Calculated properties

| Formula | Theory | Conventional cell volume (64 atoms) [Å³] |
|---|---|---|
| β-CoSn₃ | r²SCAN | 1347 |